Calculated properties

WC predicts that Al2Cu5Ni [R-3m] has a calculated bandgap of 0.0 eV.